Calculated properties

Q: What does r2SCAN meta-GGA give for HfFe4Au (space group F-43m)?
A: The ΔE_hull is 65 meV per atom, the cohesive energy per atom is 4.89 eV per atom, the electronic density of states at the Fermi level N(EF) is 0.37 per eV per atom, the bare electronic specific heat coefficient γ is 5.28 mJ/(mol K²), the D_calc is 11.88 g/cm3 and the formation energy with SOC is -0.164 eV per atom.

Task: estimate the r2SCAN meta-GGA result for Mg₆ZrSn (space group Amm2, orthorhombic).
Answer: ΔE_hull 115 meV per atom, cohesive energy per atom 2.45 eV per atom, electronic density of states at the Fermi level N(EF) 0.42 per eV per atom, bare electronic specific heat coefficient γ 7.92 mJ/(mol K²), D_calc 3.33 g/cm3 and formation energy with SOC -0.051 eV per atom

Task: estimate the r2SCAN meta-GGA result for SrIrPdGa₂ (space group I4̄m2, tetragonal).
Answer: ΔE_hull 30 meV per atom, cohesive energy per atom 4.43 eV per atom, electronic density of states at the Fermi level N(EF) 0.42 per eV per atom, bare electronic specific heat coefficient γ 5.00 mJ/(mol K²), D_calc 8.98 g/cm3 and formation energy with SOC -0.684 eV per atom

Task: estimate the r2SCAN meta-GGA result for Ti6NbRh5 (space group Immm).
Answer: ΔE_hull 0.0 meV per atom, cohesive energy per atom 5.87 eV per atom, electronic density of states at the Fermi level N(EF) 0.59 per eV per atom, bare electronic specific heat coefficient γ 16.8 mJ/(mol K²) and D_calc 8.27 g/cm3

Q: What does r2SCAN meta-GGA give for K₂AgCu₃F₁₂ (space group Cm, monoclinic)?
A: The ΔE_hull is 8 meV per atom, the cohesive energy per atom is 3.49 eV per atom, the electronic density of states at the Fermi level N(EF) is 0.22 per eV per atom, the bare electronic specific heat coefficient γ is 9.5 mJ/(mol K²) and the D_calc is 3.93 g/cm3.

Task: estimate the r2SCAN meta-GGA result for V₃IrPt₂ (space group Imma, orthorhombic).
Answer: ΔE_hull 32 meV per atom, cohesive energy per atom 6.04 eV per atom, electronic density of states at the Fermi level N(EF) 0.59 per eV per atom, bare electronic specific heat coefficient γ 8.40 mJ/(mol K²), D_calc 14.53 g/cm3 and formation energy with SOC -0.620 eV per atom

Q: What does r2SCAN meta-GGA give for Ba4AgAu2 (space group Pnma)?
A: The ΔE_hull is 26 meV per atom, the cohesive energy per atom is 3.07 eV per atom, the electronic density of states at the Fermi level N(EF) is 0.59 per eV per atom, the bare electronic specific heat coefficient γ is 9.80 mJ/(mol K²), the D_calc is 6.01 g/cm3 and the formation energy with SOC is -0.515 eV per atom.

Q: What does r2SCAN meta-GGA give for Ag4GaAl7 (space group P-3m1)?
A: The ΔE_hull is 25 meV per atom, the cohesive energy per atom is 3.29 eV per atom, the electronic density of states at the Fermi level N(EF) is 0.29 per eV per atom, the bare electronic specific heat coefficient γ is 8.3 mJ/(mol K²) and the D_calc is 5.81 g/cm3.